AgP₂ (silver diphosphide) (#14)
functional: PW91
conventional cell volume: 232.7 Å³
number of formula units Z: 4

Heusler YPd₂In
functional: r²SCAN
cell volume: 307.7 Å³
number of atoms in the cell: 16

Mg₃ZnF₈ (#71)
functional: GGA-PBEsol
volume of the unit cell: 267.5 Å³
number of formula units Z: 2
volume per atom: 11.14 Å³

AlPS₃Se (#1)
functional: PET-OMat-S+D3(BJ) (machine-learned potential)
unit-cell volume: 134.7 Å³
number of formula units Z: 1

Cu₂Ga₂Se₃S (#5)
functional: MS1
volume of the conventional unit cell: 337.7 Å³
number of formula units Z: 2

FeCo₃O₈ (#148)
functional: GGA-PBE
conventional cell volume (hexagonal axes, 36 atoms): 293.9 Å³

Fe₄RuIr₃ (#139)
functional: r²SCAN
volume of the unit cell (16 atoms): 212.0 Å³

cubic perovskite BaNbO3 (Pm-3m)
functional: PW91
volume of the unit cell: 69.78 Å³
number of atoms in the cell: 5
volume per atom: 13.96 Å³

SrGa₄Al₈O₁₉ (#194)
functional: r²SCAN
conventional cell volume (64 atoms): 613.8 Å³

NbSnS₄ (#187)
functional: LDA
unit cell volume: 115.7 Å³
number of atoms in the cell: 6

Bi₂O₂Se (bismuth oxyselenide) (#139)
functional: PET-OMat-S (machine-learned potential)
cell volume V (10 atoms): 190.6 Å³

Mg₃Ti₂Ru (#123)
functional: r²SCAN+SOC
unit-cell volume (Z = 1): 110.9 Å³
volume per atom: 18.48 Å³

CdSnSeTe (#156)
functional: PET-OMat-S (machine-learned potential)
cell volume: 141.9 Å³
number of formula units Z: 1

scheelite-type lithium lutetium fluoride
functional: r²SCAN
volume of the conventional unit cell: 274.3 Å³
number of atoms in the cell: 24
volume per atom: 11.43 Å³

La₂Zr₄Al₃C₃ (#12)
functional: r²SCAN
conventional cell volume: 457.0 Å³
number of atoms in the cell: 24
volume per atom: 19.04 Å³

AgAuAl2O4 (C2/m)
functional: SevenNet-l3i5 (machine-learned potential)
unit cell volume (32 atoms): 368.7 Å³